1. LaCoAl (space group C2/m, monoclinic): DFT (r2SCAN) imaginary part of the dielectric constant due to interband transitions at 3 eV 18, imaginary part of the dielectric constant due to interband transitions at 5 eV 7.6
2. a-B16Co54Fe30: DFT (r2SCAN) (remark: a learned potential made the glass) ρ 8.063 g/cc, mean number of nearest neighbours 12.2, average bond length 2.451 angstrom, formation energy 0.020 eV per atom
3. Eu2AlH7 (space group C2/c, monoclinic): hybrid DFT (HSE06) calculated minimum direct band gap 2.08 eV
4. Y4GeAs2 (space group I-42d, tetragonal): DFT (r2SCAN) total magnetic moment per atom 0.27 μB/atom
5. Tb4OsCl4 (space group C2/c, monoclinic): r2SCAN+rVV10 electron effective mass m* 2.50 m_0
6. PaMo2O8 (space group Cm, monoclinic): DFT (r2SCAN) net μ_spin (SOC) 0.99 μB per formula unit
7. C(111) (Fd-3m)/LaP(100) (Fm-3m) interface: r2SCAN+rVV10 closest atomic contact across the interface 1.95 angstrom
8. HfAgIn (space group Cmcm, orthorhombic): DFT (r2SCAN) closest Ag–In contact distance 2.91 angstrom, closest Hf–Ag contact distance 2.95 angstrom
9. Ca2Au3Ga4Ge (space group P-4m2, tetragonal): DFT (r2SCAN) reflectivity (450 nm) 52 %, reflectivity (550 nm) 60 %, reflectivity (633 nm) 64 %, reflectivity (650 nm) 64 %
10. MgHgS2 (space group P3m1), holes: HSE06 + spin-orbit coupling Seebeck coefficient (1e+18 cm⁻³ doping, 300 K) 590 μV K⁻¹, Seebeck coefficient (1e+19 cm⁻³ doping, 300 K) 392 μV K⁻¹, Seebeck coefficient (1e+20 cm⁻³ doping, 300 K) 202 μV K⁻¹, Seebeck coefficient (1e+21 cm⁻³ doping, 300 K) 57 μV K⁻¹
11. W(110)/ScPO4(100) interface: r2SCAN+rVV10 (remark: this method failed a lab check: a work of adhesion's change between two substrates) work of separation 1.07 J/m^2, work of adhesion (capped at twice the metal surface energy) 1.07 J/m^2, contact angle 137 degrees
12. ZrCoNiZn (110) (space group F-43m, cubic), d_slab = 8.5 Å: hybrid DFT (HSE06) work function 3.92 eV
13. Mg6ZnAl (space group P-6m2, hexagonal): DFT (r2SCAN) color coordinate L* 94, a* (CIELAB colour) 0.00, CIELAB b* -1, CIELAB chroma C* 1
14. non-crystalline As20Ge20Se33Te27: r2SCAN with HSE06's shift (remark: a learned potential made the glass; this method failed a lab check: Tauc gap, between like materials) calculated Tauc optical gap 1.019 eV
15. Sc4PdCu3 (space group P4/mmm): DFT (r2SCAN) plasma energy ħω_p 5.29 eV, Fermi velocity vF (rms) 5.16 ×10⁵ m/s, ρ0 × λ 9.45 ×10⁻¹⁶ Ω m², plasma frequency along the direction where it is lowest 5.05 eV, highest plasma frequency ωp in any direction 5.41 eV, ρ × λ (best axis) 8.87 ×10⁻¹⁶ Ω m²
16. Na2O2 (space group P-62m), electrons: HSE06 + spin-orbit coupling Seebeck coefficient (1e+18 cm⁻³ doping, 900 K) -610 μV K⁻¹, Seebeck coefficient (1e+19 cm⁻³ doping, 900 K) -412 μV K⁻¹, Seebeck coefficient (1e+20 cm⁻³ doping, 900 K) -222 μV K⁻¹, Seebeck coefficient (1e+21 cm⁻³ doping, 900 K) -81 μV K⁻¹